Computed values

With r2SCAN, we obtain for Y8GeP3S4 in R-3m a C11 of 167 GPa, a C12 of 44.2 GPa, a C13 of 57.2 GPa, a C33 of 146 GPa, a C44 of 75.2 GPa and a C14 of -19.3 GPa.
Calculations on Ga2RhZr in Cmcm with r2SCAN yield a C11 of 236 GPa, a C12 of 107 GPa, a C13 of 139 GPa, a C22 of 257 GPa, a C23 of 94.2 GPa and a C33 of 202 GPa.
With r2SCAN, we obtain for In2F3 in P-1 a C44 of 12.2 GPa, a C55 of 12.3 GPa, a C66 of 15.6 GPa, a C14 of 1.5 GPa, a C15 of 0.3 GPa and a C16 of 10.0 GPa.
Calculations on C18H32MnN2O8P2 in P-1 with r2SCAN+rVV10 yield a C24 of -1.6 GPa, a C25 of 2.2 GPa, a C26 of -7.0 GPa, a C34 of 3.5 GPa, a C35 of -22.4 GPa and a C36 of -4.2 GPa.
With r2SCAN, we obtain for Cs2Cd(SeO3)2 in R-3m a C11 of 96.3 GPa, a C12 of 43.5 GPa, a C13 of 22.9 GPa, a C33 of 49.4 GPa, a C44 of 14.6 GPa and a C14 of -5.1 GPa.
Calculations on C12H10Eu2O16 in P-1 with r2SCAN+rVV10 yield a C45 of 5.2 GPa, a C46 of 2.2 GPa and a C56 of 5.1 GPa.
Calculations on Sr2NiCuAl4 in Amm2 with r2SCAN yield a C11 of 122 GPa, a C12 of 33.7 GPa, a C13 of 27.3 GPa, a C22 of 140 GPa, a C23 of 28.3 GPa and a C33 of 81.5 GPa.
Calculations on K7Pt4(CN)16·6H2O in P-1 with r2SCAN+rVV10 yield a C44 of 12.8 GPa, a C55 of 8.7 GPa, a C66 of 11.6 GPa, a C14 of -3.2 GPa, a C15 of -4.4 GPa and a C16 of -0.6 GPa.
Calculations on SnMnMg2O6 in R3 with r2SCAN+U and HSE06 yield a C15 of -5.1 GPa.
Calculations on Al2Cu2La3 in Immm with r2SCAN yield a C44 of 26.0 GPa, a C55 of 0.3 GPa and a C66 of 30.7 GPa.
With r2SCAN, we obtain for Ca3Sn2O7 in Cmc21 a C44 of 74.7 GPa, a C55 of 76.5 GPa and a C66 of 76.0 GPa.
Calculations on Ni4SmSi in Cmmm with r2SCAN yield a C11 of 246 GPa, a C12 of 99.3 GPa, a C13 of 115 GPa, a C22 of 268 GPa, a C23 of 120 GPa and a C33 of 304 GPa.
Calculations on Y2Pd3AgGa4 in P-4m2 with r2SCAN yield a C11 of 116 GPa, a C12 of 110 GPa, a C13 of 102 GPa, a C33 of 145 GPa, a C44 of 40.4 GPa and a C66 of 31.8 GPa.
Calculations on Pd2AgF6 in C2/m with r2SCAN yield a C11 of 42.9 GPa, a C12 of -7.2 GPa, a C13 of 0.3 GPa, a C22 of 54.5 GPa, a C23 of 23.7 GPa and a C33 of 26.0 GPa.
Calculations on Al3Zn4 in P-1 with r2SCAN yield a C24 of 22.5 GPa, a C25 of -0.1 GPa, a C26 of -2.3 GPa, a C34 of -28.6 GPa, a C35 of 1.2 GPa and a C36 of 0.5 GPa.
Calculations on C2H4F2O6Pb2S2 in C2/c with r2SCAN+rVV10 yield a C46 of 1.7 GPa.